When a Ni-for-Cd substitution (Ni_Cd) in cadmium oxide (Fm-3m) (in the growth that favours it most) is calculated with r2SCAN with HSE06 band edges, the energy of formation for net charge +1 with the electron chemical potential at the VBM is -0.68 eV and the energy of formation for net charge 0 with the electron chemical potential at the VBM is 0.22 eV.
We ran r2SCAN with HSE06 band edges on a Ga-on-Cu antisite defect (Ga_Cu) in Ga2Cu2Se3S (C2) (in the growth that favours it most) (remark: further charges may be stable) and found that its energy of formation for net charge +2 with the electron chemical potential at the VBM is -0.30 eV and its energy of formation for net charge 0 with the electron chemical potential at the VBM is 2.01 eV.
When a Li-on-Hg antisite defect (Li_Hg) in HgLiCsTe2 (I-4m2) (in the growth that favours it most) is calculated with r2SCAN+rVV10 with HSE06 band edges (remark: further charges may be stable), the energy of formation for net charge +1 with the electron chemical potential at the VBM is 0.59 eV and the energy of formation for net charge -1 with the electron chemical potential at the VBM is 0.69 eV.
When a Mg-on-Zn antisite defect (Mg_Zn) in ZnMg2Te3 (Cc) (in the growth that favours it most) is calculated with r2SCAN+rVV10 with HSE06 band edges, the energy of formation for net charge 0 with the electron chemical potential at the VBM is -0.03 eV.
When a native Ga interstitial (Ga_i) in luzonite-type Ga3InAs4 (in the growth that favours it most) is calculated with r2SCAN+rVV10 with HSE06 band edges (remark: further charges may be stable), the energy of formation for net charge +3 with the electron chemical potential at the VBM is 1.99 eV, the energy of formation for net charge +2 with the electron chemical potential at the VBM is 1.97 eV, the energy of formation for net charge +1 with the electron chemical potential at the VBM is 2.03 eV and the energy of formation for net charge 0 with the electron chemical potential at the VBM is 3.02 eV.
When a Br-for-Se substitution (Br_Se) in palladium(II) selenide (P42/mbc) (site 16i at 0.11 0.82 0.22, in the growth that favours it most) is calculated with r2SCAN with HSE06 band edges (remark: further charges may be stable), the energy of formation for net charge +1 with the electron chemical potential at the VBM is 0.23 eV and the energy of formation for net charge 0 with the electron chemical potential at the VBM is 1.14 eV.
We ran r2SCAN+rVV10 with HSE06 band edges on a Cu-on-Sn antisite defect (Cu_Sn) in stannite-type SnHgCu2Te4 (in the growth that favours it most) (remark: further charges may be stable) and found that its energy of formation for net charge 0 with the electron chemical potential at the VBM is 1.41 eV, its energy of formation for net charge -1 with the electron chemical potential at the VBM is 1.44 eV and its energy of formation for net charge -2 with the electron chemical potential at the VBM is 1.76 eV.
When a C-for-N substitution (C_N) in NbSr2N3 (C2/c) (site 4e at 0 0.59 0.25, in the growth that favours it most) is calculated with r2SCAN with HSE06 band edges, the energy of formation for net charge 0 with the electron chemical potential at the VBM is 1.91 eV and the energy of formation for net charge -1 with the electron chemical potential at the VBM is 2.82 eV.
When a Mg-for-Al substitution (Mg_Al) in AlInCu2S4 (I-4) (in the growth that favours it most) is calculated with r2SCAN with HSE06 band edges, the energy of formation for net charge 0 with the electron chemical potential at the VBM is 1.09 eV and the energy of formation for net charge -1 with the electron chemical potential at the VBM is 1.25 eV.
We ran r2SCAN with HSE06 band edges on a native In interstitial (In_i) in bismuth indate (Pna21) (in the growth that favours it most) (remark: further charges may be stable) and found that its energy of formation for net charge +3 with the electron chemical potential at the VBM is -1.81 eV, its energy of formation for net charge +2 with the electron chemical potential at the VBM is 1.05 eV and its energy of formation for net charge +1 with the electron chemical potential at the VBM is 3.38 eV.
When a N-for-O substitution (N_O) in Ta3Bi7O18 (P1) (site 1a at 0.12 0.51 0.43, in the growth that favours it most) is calculated with r2SCAN with HSE06 band edges, the energy of formation for net charge +1 with the electron chemical potential at the VBM is 2.49 eV, the energy of formation for net charge 0 with the electron chemical potential at the VBM is 3.72 eV and the energy of formation for net charge -1 with the electron chemical potential at the VBM is 4.54 eV.
We ran r2SCAN with HSE06 band edges on Dy on Ba's site in CsBa2Ta3O10 (P4/mmm) (in the growth that favours it most) and found that its energy of formation for net charge +1 with the electron chemical potential at the VBM is -3.10 eV and its energy of formation for net charge 0 with the electron chemical potential at the VBM is 0.27 eV.
When potassium replacing rubidium in Tl2Rb3I5 (C2/m) (site 2a at 0 0 0, in the growth that favours it most) is calculated with r2SCAN+rVV10 with HSE06 band edges, the energy of formation for net charge 0 with the electron chemical potential at the VBM is -0.01 eV.
We ran r2SCAN with HSE06 band edges on a F-for-O substitution (F_O) in tetragonal perovskite lead titanate (site 1b at 0.5 0.5 0.84, in the growth that favours it most) (remark: further charges may be stable) and found that its energy of formation for net charge +1 with the electron chemical potential at the VBM is -1.49 eV and its energy of formation for net charge 0 with the electron chemical potential at the VBM is 1.05 eV.
We ran r2SCAN with HSE06 band edges on a N-for-O substitution (N_O) in MgCa2BaSi2O8 (P-3) (site 6g at 0.12 0.35 0.68, in the growth that favours it most) and found that its energy of formation for net charge +1 with the electron chemical potential at the VBM is 0.94 eV, its energy of formation for net charge 0 with the electron chemical potential at the VBM is 2.29 eV and its energy of formation for net charge -1 with the electron chemical potential at the VBM is 4.88 eV.
When a native Se interstitial (Se_i) in spinel Sc2CdSe4 (in the growth that favours it most) is calculated with r2SCAN+rVV10 with HSE06 band edges, the energy of formation for net charge +2 with the electron chemical potential at the VBM is 1.31 eV, the energy of formation for net charge +1 with the electron chemical potential at the VBM is 1.08 eV and the energy of formation for net charge 0 with the electron chemical potential at the VBM is 1.29 eV.